Simulation summary

Q: What does HSE06 hybrid DFT give for NbW (Imma, No. 74)?
A: The calculated bandgap is 0.00 eV.

Task: estimate the r2SCAN+rVV10 result for La5SbS4 (Immm).
Answer: imaginary part of the dielectric constant due to interband transitions at 0.5 eV 35, imaginary part of the dielectric constant due to interband transitions at 0.75 eV 10, imaginary part of the dielectric constant due to interband transitions at 1 eV 4.7, imaginary part of the dielectric constant due to interband transitions at 1.25 eV 2.8, imaginary part of the dielectric constant due to interband transitions at 1.5 eV 2.1 and imaginary part of the dielectric constant due to interband transitions at 2 eV 2.8

Task: estimate the r2SCAN + SOC result for p-type conduction in Cs2NaInF6 (Fm-3m, No. 225) (remark: The holes are so heavy that they may hop rather than move in bands, which the calculation assumes).
Answer: peak τ-scaled power factor σS²/τ at 300 K 14 ×10¹⁰ W/(m K² s), peak τ-scaled power factor σS²/τ at 600 K 18 ×10¹⁰ W/(m K² s) and peak τ-scaled power factor σS²/τ at 900 K 19 ×10¹⁰ W/(m K² s)

Task: estimate the r2SCAN meta-GGA result for ordered Al0.75Ga0.25N (P3m1, No. 156).
Answer: a-axis lattice constant 3.125 Å and c lattice constant 10.07 Å

Task: estimate the r2SCAN meta-GGA result for Ti3CuN (Cmcm).
Answer: modulus of rigidity (G) 94.7 GPa, Young's modulus E 241 GPa, Poisson's ratio 0.27, density 5.63 g/cm3, modulus of hydrostatic compression 174 GPa and elastic anisotropy index Aᵁ 0.11

Q: What does r2SCAN with HSE06 band edges give for H at an interstitial site (H_i) in DyNiBi (F-43m, No. 216) (in the growth environment that most promotes this defect) (remark: further charges may be stable)?
A: The E_form at the VBM (q = +1) is 1.21 eV and the E_form at the VBM (q = -1) is 1.74 eV.

Task: estimate the r2SCAN + SOC result for holes in HgZn3S4 (Pmn21).
Answer: thermopower at 300 K for a doping level of 1e+18 cm⁻³ 526 uV/K, thermopower at 300 K for a doping level of 1e+19 cm⁻³ 333 uV/K, thermopower at 300 K for a doping level of 1e+20 cm⁻³ 168 uV/K and thermopower at 300 K for a doping level of 1e+21 cm⁻³ 64 uV/K

Task: estimate the PBEsol+DMFT at 600 K with U = 6.4 eV and a fixed double counting, paramagnetic result for MnFe11B6 (Fmm2, No. 42) (u: 6.4, double counting: fixed, bands: pbesol, kelvin: 600).
Answer: band gap of the paramagnetic state from DMFT 0.0 eV, DMFT mass enhancement 1/Z 2.43, DMFT electronic specific heat coefficient per formula unit 250.5 mJ/(mol K²), maximum single-axis long-lived local moment of the paramagnetic phase from DMFT 1.49 μB and largest instantaneous local magnetic moment along one axis from DMFT 2.43 μB